First-principles data

At the HSE06 level, the Al(Zn)-Sn(Ga) complex in ZnGaInO₄ (P2/m, #10) (chemically ordered alloy) shows a complex binding energy for Al(Zn)• + Sn(Ga)• → (Al(Zn)-Sn(Ga))•• (energy cost of separating the pair) of -0.34 eV.
According to r2SCAN, Ba2Ag6ZnSn (R-3m) has an Ag–Zn nearest-neighbor distance of 2.51 Å, an Ag–Sn nearest-neighbor distance of 2.79 Å and a Ba–Ag nearest-neighbor distance of 3.53 Å.
At the r2SCAN+rVV10 level, Ca₃TlI₈ (R3̄m, #166) shows a R at λ = 450 nm of 13 %, a R at λ = 550 nm of 11 %, a R at λ = 633 nm of 11 % and a R at λ = 650 nm of 12 %.
At the r2SCAN+rVV10 level, Sc(AsF6)F2 (Pnma) shows a theoretical density of 3.12 g/cm³, an energy relative to competing phases of 2 meV/atom and an atomisation energy per atom of 4.50 eV atom⁻¹.
According to r2SCAN, Al₂AsSb (P4/nmm, #129) (remark: doubtful) has a density of states N(E) averaged over approximately EF ± 0.2 eV of 0.353 states/eV per atom.
At the r2SCAN+rVV10 level, C7H5F2NO (P21/c) shows a computed Eg of 3.92 eV.
According to HSE06, ZnPb₃SeTe₃ (Amm2, #38) has an average volume per atom of 33.0 Å^3/atom.
According to r2SCAN, Ho₂SmCeN₄ (P2/m, #10) has a net magnetization M excluding the 4f moments of samarium and holmium of 0.00 μB per formula unit.
According to MS0, Rb₃FrTeSe (I2₁2₁2₁, #24) has a computed Eg of 2.08 eV.
At the PBEsol level, AgIr₂HfMg₂ (P4/mmm, #123) shows a 300 K nanowire resistivity for a square cross section 8 nm on a side of 11.4 μΩ·cm.
According to r2SCAN, Al₃CoMn₂ (001) (P4/mmm, #123) (terminated by Al over Mn, Al and Co and, on the other side, terminated by Mn over Al and Co) has an avg. surface energy γs of 1.89 J m-2 and an average tensile surface stress (τ11 + τ22)/2 of -0.3 N/m.
At the r2SCAN level, Ag8Zn4Bi (I4/mmm) shows a CIELAB lightness of 85, a color coordinate a* of 1, a yellowness (b*) of -2 and a chroma C* of 2.
According to r2SCAN, NbBa₂N₃ (Cmce, #64) has a pressure derivative of the band gap of -4.3 meV/GPa, a computed dE_g/d ln V of 0.30 eV, a computed V(∂Eg^dir/∂V) of 0.43 eV and a bulk modulus of elasticity of 68.6 GPa.
At the r2SCAN level, LaNa₃O₃ (P3̄1m, #162) shows a ΔEf of -2.10 eV atom⁻¹.
At the r2SCAN + SOC level, hP12-WB₂ (P6₃/mmc, #194) (remark: The undoped crystal's own electrons and holes change the coefficient by 10 μV/K or more up to 10²¹ per cm³ at 300 K, up to 10²¹ at 600 K and up to 10²¹ at 900 K, and the second set's often at heavier doping and lower temperature too. Those values, of which some even have their sign reversed, hang on the overlap, and on giving electrons and holes the same relaxation time. r2SCAN can close a real gap) shows an a-axis Seebeck coefficient αa (undoped, T = 300 K) of -3 μV K⁻¹, an a-axis Seebeck coefficient αa (undoped, T = 600 K) of -4 μV K⁻¹, an a-axis Seebeck coefficient αa (undoped, T = 900 K) of -5 μV K⁻¹ and a Seebeck tensor component Scc at 900 K without doping of -9 μV K⁻¹.
At the r2SCAN level, K3AgCd2F9 (P-3m1) shows a ΔEf of -2.44 eV atom⁻¹.
At the r2SCAN level, Ga₄Pt₇La₃ (C2/m, #12) shows a R at λ = 450 nm of 51 %, a R at λ = 550 nm of 51 %, a R at λ = 633 nm of 51 % and a R at λ = 650 nm of 51 %.
At the r2SCAN level, Ag₅Pd₆As (Immm, #71) shows a N(EF) of 0.27 per eV per atom.
At the r2SCAN level, CoC2N4H2 (Pnnm) shows a 1D u_rms(Co) at 298 K of 0.106 Å, a 1D u_rms(C) at 298 K of 0.109 Å, a 1D u_rms(N) at 298 K of 0.122 Å and a 1D u_rms(H) at 298 K of 0.173 Å.
According to r2SCAN+rVV10, PtS₂ (Pbca, #61) has an electric field gradient (EFG) Vzz at sulfur nuclei of 17.9 ×10²¹ V/m², an asymmetry parameter of the electric field gradient at S of 0.74, a magnitude of the S quadrupole coupling constant of 30.0 MHz and a highest zero-field quadrupole resonance frequency of the S nuclei of 16.3 MHz.
According to HSE06, on the structure from r2SCAN, brannerite-type V₂MgO₆ (C2/m, #12) has an ion-clamped dielectric constant from the HSE06 hybrid functional of 4.32.
According to r2SCAN+rVV10 with HSE06 band edges, the Ba(Cs) defect in CdErCsTe₃ (Cmcm, #63) (under the most favorable growth conditions for the defect) has a defect formation enthalpy with the Fermi energy at midgap of 0.72 eV.
According to r2SCAN with HSE06 band edges, the As(Ga) defect in CuPt-ordered Ga₂AsP (R3m, #160) (Wyckoff position 3a (0, 0, 0)) has a number of unpaired electrons (q = +2) of 0.00, a number of unpaired electrons (q = +1) of 1, a number of unpaired electrons (q = 0) of 0.00 and a number of unpaired electrons (q = -1) of 1.
According to r2SCAN, MnNiGe (P-62m) has a Mn 3d electron count per atom (filled states) of 5.6, an occupied Mn 3d band center relative to the Fermi level of -3.12 eV, a Ni 3d electron count per atom (filled states) of 8.9, an occupied Ni 3d band center relative to the Fermi level of -2.28 eV, a Ge 4s electron count per atom (filled states) of 1.5 and an occupied Ge 4s band center relative to the Fermi level of -9.83 eV.